Computed values

Q: What does r2SCAN + spin-orbit coupling give for SrAg2GeF8 (P2/m)?
A: The valence-band spin splitting is 0.00 meV, the valence-band linear Rashba/Dresselhaus spin-splitting coefficient is 0.00 eV Å, the CB spin splitting is 0.00 meV and the CB spin-splitting coefficient α is 0.00 eV Å.

Task: estimate the r2SCAN + spin-orbit coupling result for calcite-type magnesium carbonate.
Answer: valence-band spin splitting 0.00 meV, valence-band linear Rashba/Dresselhaus spin-splitting coefficient 0.00 eV Å, CB spin splitting 0.00 meV and CB spin-splitting coefficient α 0.00 eV Å